Crystal  Symmetry  Case  Method  Remark  Result  lab value
ordered MgTe0.5S0.5  R3m  at 300 kelvin  r²SCAN+rVV10  -  κ_L along a in a single 100 nm grain 8.0 W/(m·K); b-axis lattice thermal conductivity of a single 100 nm grain 8.0 W/(m·K); intragrain lattice thermal conductivity along c for a grain size of 100 nm 4.1 W/(m·K)  -
LaFeRuSi2  I-4m2  -  r2SCAN meta-GGA  -  fractional change in magnetic moment per fractional change in volume 0.88; inverse volume compressibility 116 GPa  -
InGa2B2Sb5  R3m  -  DFT (PBEsol)  -  frequency of the lowest Γ-point optical mode (negative values denote imaginary frequencies) 28.98 cm⁻¹  -
Hf4N3  R3m  -  r²SCAN+rVV10  -  DFT (r2SCAN+rVV10) work of adhesion to the magnesium (0001) surface 3.01 J/m^2; r2SCAN+rVV10 wetting ratio with Mg(0001) 2.123  -
Au10Zn6Ga  P-31m  -  r2SCAN meta-GGA  -  ω_p 6.63 eV; root mean square (RMS) electron velocity on the Fermi surface 10.2 ×10⁵ m/s; product of electrical resistivity ρ and carrier mean free path λ 12.0 ×10⁻¹⁶ Ω m²; ħω_p,min 6.51 eV; maximum plasma frequency 6.88 eV; resistivity–mean free path product along the best axis 10.8 ×10⁻¹⁶ Ω m²  -
SrHAsO4  P2/c  -  r2SCAN meta-GGA  -  enthalpy of formation -2.0 eV atom⁻¹  SrHAsO4 (phase not stated): formation enthalpy = -1443 kJ/mol (298.15 K)
LaCoCu  P21/c  -  r2SCAN meta-GGA  -  La 5d electron count per atom (filled states) 2.5; mean energy of the filled lanthanum 5d states measured from the Fermi level -2.25 eV; La 4f electron count per atom (filled states) 0.2; mean energy of the filled lanthanum 4f states measured from the Fermi level -1.62 eV; Co 3d electron count per atom (filled states) 7.8; mean energy of the filled cobalt 3d states measured from the Fermi level -1.95 eV  -
Lu2PSe  P4/mmm  -  G0W0 from r²SCAN  -  G0W0 electron lifetime at 2 eV 8.5 fs; G0W0 electron inelastic scattering length at 2 eV 6.3 nm; G0W0 electron inelastic scattering length at 5 eV 1.1 nm; quasihole lifetime at 2 eV from one-shot GW 16.9 fs; hole IMFP at 2 eV (G0W0) 9.6 nm  -
CaZn2P2  P-3m1  holes  HSE06 + spin-orbit coupling  -  thermopower S with 1e+18 carriers/cm³ at 600 K 558 uV/K; thermopower S with 1e+19 carriers/cm³ at 600 K 362 uV/K; thermopower S with 1e+20 carriers/cm³ at 600 K 186 uV/K; thermopower S with 1e+21 carriers/cm³ at 600 K 61 uV/K  -
W(S0.936O0.064)2  R3m  random solid solution  HSE06 hybrid DFT  -  calculated band gap with SOC 1.53 eV; lowest direct bandgap E_g^dir at the computed k-points 2.39 eV; calculated E_g bowing factor 0.33 eV; bowing parameter with spin-orbit coupling 0.21 eV  -
melt-quenched amorphous In2O3–ZnO (72.4 mol% In2O3, 27.6 mol% ZnO)  -  -  r²SCAN+rVV10  a learned potential made the glass  harmonic lattice specific heat C_V at 500 K 0.426 J g⁻¹ K⁻¹; harmonic lattice specific heat C_V at 600 K 0.437 J g⁻¹ K⁻¹  -
Ca6GaSb2  P-62m  -  r²SCAN+rVV10  -  (ρλ)_max (worst transport axis) 128 ×10⁻¹⁶ Ω m²; spin polarization P of the electric current 99 %  -